Al1 Co1 Nb2 S2 (Pm, no. 6)
functional: PBE
unit cell volume: 92.04 Å³
number of atoms in the cell: 6

Al1 P1 Rb1 (C2/m, no. 12)
functional: r2SCAN
cell volume: 310.7 Å³
number of atoms in the cell: 12

In2Al2NSb3 (P-4m2)
functional: r²SCAN+SOC
volume of the conventional unit cell: 212.1 Å³
number of atoms in the cell: 8
volume per atom: 26.52 Å³

BaSrCu6O8 (Immm)
functional: r2SCAN
conventional cell volume: 450.8 Å³
number of atoms in the cell: 32
volume per atom: 14.09 Å³

half-Heusler GdNiBi
functional: r2SCAN
conventional cell volume (12 atoms): 273.6 Å³
volume per atom: 22.80 Å³

2H-CuInO$_2$ (P6$_3$/mmc, no. 194)
functional: r²SCAN+rVV10
unit cell volume (8 atoms): 108.3 Å³
volume per atom: 13.54 Å³

Bi1 Cu2 In1 (Pmmn, no. 59)
functional: SevenNet-0 (machine-learned potential)
cell volume (8 atoms): 165.3 Å³
volume per atom: 20.66 Å³

Cs1 In1 O2 (R-3m, no. 166)
functional: r2SCAN
volume of the unit cell (hexagonal axes, 12 atoms): 203.9 Å³
volume per atom: 16.99 Å³

AcHO2 (P21/m)
functional: PBEsol
volume of the unit cell (Z = 2): 116.4 Å³

Ba1 F6 Sn1 (P6$_3$/mmc, no. 194)
functional: PBE
unit cell volume: 386.2 Å³
number of atoms in the cell: 16
volume per atom: 24.14 Å³

Ga2 O6 Sn1 Zn1 (R3, no. 146)
functional: PBEsol
cell volume V (hexagonal axes, 30 atoms): 315.6 Å³

rock-salt EuSe (Fm-3m, no. 225)
functional: r²SCAN+rVV10
unit cell volume: 224.5 Å³
number of formula units Z: 4